First-principles data

melt-quenched amorphous N₄₀O₂₀Si₄₀, Mo atom occupying a Si site / HSE06 (remark: this method failed its lab check in oxides; a learned potential made the glass) / CTL standard deviation across sites, (+2/+1), relative to E_VBM: 0.34 eV / CTL standard deviation across sites, (+1/0), relative to E_VBM: 0.48 eV / CTL standard deviation across sites, (0/-1), relative to E_VBM: 0.39 eV
Lu₂Si₂O₇(110)/RbYS₂(11-20) / r²SCAN+rVV10 / work of separation: 0.859 J m-2 / shortest interatomic distance across the interface: 2.29 angstrom / interface dipole potential step ΔV: 0.585 eV
Sc₆Si₂SeS₃ (space group C2/m, No. 12) / r2SCAN / G-modulus: 60.7 GPa / elastic modulus: 149 GPa / ν: 0.22 / ρ: 3.62 g/cc / bulk modulus: 89.9 GPa / A^U: 0.40
YCuAl₁₁ (space group C2/m, No. 12) / r2SCAN / DOS at EF: 0.43 per eV per atom